Calculated properties

TiAgCu2 (Fm-3m); DFT-PBEsol; lowest optical phonon at the zone centre (negative if imaginary): 154.8 cm⁻¹
YCuSe2 (P2_1/c, No. 14), neutral Li interstitial defect, 32-atom supercell, referenced to the pure elements; optB88-vdW (remark: doubtful: it includes the strain energy of another functional's geometry); formation energy: 0.13 eV
YN (P6_3/mmc, No. 194), [1-100], [11-20] shear strain component = +1.5%; DFT-PBEsol (remark: doubtful); static dielectric constant: 67.0
orthorhombic TmFeO3; HSEsol (remark: in its own antiferromagnetic order; 4f moments left out); net magnetic moment: 0.00 μB/atom
KNaSrSn (F-43m), on the lattice of KNaCaSn; DFT-HSE06; computed band gap: 1.39 eV
CaMgRuH6 (F-43m, No. 216); DD-RSH-CAM; computed widest gap near the Fermi level: 5.180 eV; computed gap between filled and empty levels: 5.180 eV
Ca2NiMnCm2O8 (Cm); r2SCAN+U; hole mass (along b): 0.62 m_e; hole mass (along c): 0.67 m_e; hole mass (along a): 26 m_e
AgCuPO4 (Pbca), (102) surface, ending in AgO over half a plane of O, half a plane of O, P, Cu, PO and 2 O, from the bulk band edges; DFT-r2SCAN; surface electron affinity: 5.73 eV
NaBaP3O9 (P2_12_12_1, No. 19), 600 K; DFT-r2SCAN; lattice thermal conductivity: 0.74 W/(m K); isotopically pure lattice thermal conductivity: 0.75 W/(m K); lattice thermal conductivity in 100 nm grains: 0.71 W/(m K); lattice thermal diffusivity: 0.29 mm²/s; isochoric heat capacity: 2.53 MJ/(m³ K)
Ce3Cu3Sb4 (I-43d, No. 220); DFT-r2SCAN; energy above hull: 0.0 meV/atom; cohesive energy: 4.26 eV/atom; density: 7.73 g/cm³
PbMgSnSe3 (Imm2, No. 44); DFT-HSE06; volume: 25.9 Å³/atom
ThRh2 (P63/mmc); DFT-r2SCAN; vibrational free energy (50 K): 17 meV/atom; vibrational free energy (100 K): 10 meV/atom; vibrational free energy (200 K): -19 meV/atom; vibrational free energy (298 K): -61 meV/atom; vibrational free energy (600 K): -232 meV/atom; vibrational free energy (1000 K): -519 meV/atom
RbVO(PO4) (P2_12_12_1, No. 19); r2SCAN+U shifted to the HSE06 gap; refractive index at long wavelengths: 1.65; electronic permittivity: 2.72; refractive index at 589 nm: 1.67; birefringence at long wavelengths: 0.127; birefringence at 589 nm: 0.136; Abbe number: 47
LaSe2F (P-1, No. 2); DFT-r2SCAN; elastic constant (C24): 1.2 GPa; elastic constant (C25): -1.9 GPa; elastic constant (C26): -0.4 GPa; elastic constant (C34): 2.5 GPa; elastic constant (C35): -11.5 GPa; elastic constant (C36): 2.7 GPa
Mn6Zn2CN (P4/mmm); DFT-r2SCAN; bulk modulus: 118 GPa
Ta3W4B2 (Cmmm, No. 65), (130) face; DFT-r2SCAN; surface energy: 3.89 J/m2